Computed values

YSc2GaN4 in R3m, neutral Y-on-Ga antisite (site 2 of 2), 48-atom cell
functional: HLE17
calculated widest gap near the Fermi level: 0.752 eV
calculated gap between filled and empty levels: 0.752 eV